At the r2SCAN level, SrPd₅Te₂ [Immm] shows a density of states at the Fermi level with spin-orbit coupling of 0.54 per eV per atom.

According to r2SCAN, Dy(SeO₃)Cl [Pnma] (at 300 K) has a cutoff frequency for 50% of the phonon heat transport in 100 nm grains of 47 cm-1 and a cutoff frequency for 90% of the phonon heat transport in 100 nm grains of 172 cm-1.

At the r2SCAN level, Ba₃YInSb₄ [Pnma] shows a volumetric mass density of 5.31 g/cm³, a formation energy with respect to competing phases of 52 meV atom⁻¹ and a cohesive energy of 3.67 eV/atom.

At the r2SCAN shifted to the HSE06 gap level, CaAl₂Se₂S₂ [Cccm] shows a n_a(589 nm) of 2.37, a refractive index n_b at 589 nm of 2.24 and a refractive index n_c at 589 nm of 2.31.

At the r2SCAN shifted to the HSE06 gap level, Mg₁₀TiSnO₈(BO₃)₄ [C2/m] shows a refractive index n (λ → ∞) of 1.73, an electronic contribution to the dielectric constant of 3.00, an index of refraction at 589 nm of 1.75, an optical birefringence (λ → ∞) of 0.045, a birefringence at a wavelength of 589 nm of 0.049 and an Abbe value of 50.

According to HSE06, Mo in an interstitial position in dysprosium oxide [Ia3̄] (remark: further charges may be stable) has an emission FWHM at 300 K for hole capture in charge state +2 of 0.61 eV.

According to r2SCAN, ScFePd₆ [Fm3̄m] has a Sc-site V_zz of 0.00 ×10²¹ V/m², a Fe-site V_zz of 0.00 ×10²¹ V/m², a Pd-site V_zz of 7.87 ×10²¹ V/m², an asymmetry parameter of the electric field gradient at Pd of 0.76, a Pd quadrupolar coupling constant C_Q (absolute value) of 126 MHz and a highest ν_NQR(Pd) of 34.5 MHz.

At the r2SCAN level, PaNpO₆ [I4/mmm] shows a Pa-site V_zz of -10.8 ×10²¹ V/m², an asymmetry parameter of the electric field gradient at Pa of 0.00, a Np-site V_zz of -49.9 ×10²¹ V/m² and an asymmetry parameter of the electric field gradient at Np of 0.00.

According to r2SCAN, Ag₂MgO₄ [I4₁/a] has a mean Bader atomic volume of silver of 12.9 Å^3, a mean Bader atomic volume of magnesium of 5.2 Å^3 and a mean Bader atomic volume of oxygen of 12.2 Å^3.

According to r2SCAN+rVV10, InTa3Se6 [P63/mcm] has a NN Ta–Se separation of 2.59 Å and a NN In–Se separation of 3.08 Å.

At the r2SCAN level, CuMnSnSe4 [Imma] shows a ħω_p of 1.88 eV, an rms electron group velocity at E_F of 3.26 ×10⁵ m/s, a λ × ρ_0 of 47.7 ×10⁻¹⁶ Ω m², a lowest plasma frequency ω_p of 1.73 eV, a plasma frequency along the direction where it is highest of 2.08 eV and a figure of merit ρλ along the optimal transport axis of 38.3 ×10⁻¹⁶ Ω m².

According to r2SCAN+rVV10, Rb₃Br₂Cl [Immm] has a Rb 4p electron count per atom (filled states) of 6.0, a mean energy of the filled rubidium 4p states measured from the valence band edge of -8.63 eV, a Br 4p electron count per atom (filled states) of 5.8, a mean energy of the filled bromine 4p states measured from the valence band edge of -0.34 eV, a Cl 3p electron count per atom (filled states) of 5.8 and a mean energy of the filled chlorine 3p states measured from the valence band edge of -0.70 eV.

At the r2SCAN level, CaLa₃Sn₂ [Ibam] shows a local magnetic moment on Ca of 0.19 Bohr magnetons and a local magnetic moment on Sn of -0.04 Bohr magnetons.

According to r2SCAN, the (100) surface of TaW3 [Fm-3m] (ending in half a plane of W over TaW) has a Δz of surface W (positive away from the slab center) of -0.26 Å.

At the r2SCAN level, IrTeO₆ [R3̄] shows a net magnetization of 0.00 Bohr magnetons per atom.

According to r2SCAN+rVV10, C₅H₇N₃O₃ [P2₁/c] has a hole effective mass along [010] of 5.4 m_e, a hole effective mass at 6° from [101] of 6.9 m_e and a hole effective mass at 2° from [101̄] of 18 m_e.

At the PBEsol level, Li2Sn2BrCl5 [P1] (remark: doubtful) shows a hole effective mass (harmonic mean over directions) of 2.619 m_e.

According to HSE06+SOC, holes in MgPt(BO3)2 [R-3] has a maximum PF/τ at 300 K of 27 ×10¹⁰ W/(m K² s), a maximum PF/τ at 600 K of 35 ×10¹⁰ W/(m K² s) and a maximum PF/τ at 900 K of 34 ×10¹⁰ W/(m K² s).

According to HSE06, FePd₂Cu [P4/mmm] (-0.75% uniaxial strain along [001]) (remark: doubtful: the cells may be in different spin or electronic states, so their differences needn't come from the stated change) has a near-Fermi-level density of states (DOS, window half-width ≈ 0.2 eV) of 0.268 states/eV per atom, a spin polarisation in the vicinity of the Fermi level of -28.25 %, a largest atomic spin magnetic moment of 3.674 Bohr magnetons and a uniaxial stress (+ tensile, − compressive) of 3.231 GPa.

According to HSE06, on the structure from r2SCAN+U, of the electrons alone, at long wavelengths, Mn₂Ti₃O₈ [C2/m] has an optical birefringence of 0.230 and a n of 2.171.

At the r2SCAN+rVV10 level, YSnTe₃ [C2/m] (remark: has imaginary modes; without LO-TO splitting) shows a highest Γ-point phonon frequency of 174 cm-1.

According to HSE06+SOC, valence-band holes in CsMo₃S₃ [P6₃/m] has a thermoelectric power at 300 K and a carrier density of 1e+18 cm⁻³ of 0 μV/K and a thermoelectric power at 300 K and a carrier density of 1e+19 cm⁻³ of 2 μV/K.

According to HSE06, Cu₂ZnGaSi₂P₃S₃ [P2] has a limited density-of-states mass m_d for electrons with the HSE06 hybrid functional of 0.17 m_e.

At the r2SCAN+rVV10 level, C₆H₅Cl₃KNO₅Ru [P1̄] shows an O 2p electron count per atom (filled states) of 4.3, a mean energy of the filled oxygen 2p states measured from the valence band edge of -5.24 eV, a N 2p electron count per atom (filled states) of 2.6, a mean energy of the filled nitrogen 2p states measured from the valence band edge of -7.94 eV, a H 1s electron count per atom (filled states) of 0.6 and a mean energy of the filled hydrogen 1s states measured from the valence band edge of -6.21 eV.

According to r2SCAN, NbRh₃Sn₂ [Imma] has a formation enthalpy of -0.42 eV/atom.

According to HSE06, Na₂ZnSiSe₂S₂ [C2] (remark: doubtful: it relaxed to a cell whose proportions differ from the given one's by over 8%) has a lowest optical-branch frequency at the BZ center (negative for an imaginary mode) of 66.63 cm-1.

At the PBEsol+DMFT level, Mn₅Pt [Cmmm] (+1.12% shear strain between [001] and [100]) shows a maximum PM-phase persistent d-shell moment of 1.998 Bohr magnetons, a largest instantaneous d-shell magnetic moment of 2.741 Bohr magnetons and a quasiparticle mass enhancement 1/Z of 3.192.

In the lab, ZnTe (F-43m) shows a band gap of 2.25 eV (sphalerite, at Γ). At the optB86b-vdW level, zinc telluride [F4̄3m] shows a computed smallest direct gap of 1.10 eV.

At the r2SCAN level, ZnSiN2 [I-42d] shows a Zn 3d electron count per atom (filled states) of 10, a mean energy of the filled zinc 3d states measured from the valence band edge of -5.10 eV, a Si 3p electron count per atom (filled states) of 1.1, a mean energy of the filled silicon 3p states measured from the valence band edge of -4.77 eV, a N 2p electron count per atom (filled states) of 4.7 and a mean energy of the filled nitrogen 2p states measured from the valence band edge of -3.15 eV.

At the HSE06 level, Hf₃P₄ [C2/m] shows a computed E_gap of 0.00 eV.

At the r2SCAN+rVV10 level, BaSrZnS3 [Pnma] shows a C44 of 26.6 GPa, a C55 of 34.6 GPa and a C66 of 31.0 GPa.

At the Buckingham (force field) level, anatase (titanium dioxide) shows a lowest optical-branch frequency at the BZ center (negative for an imaginary mode) of 225.7 cm-1.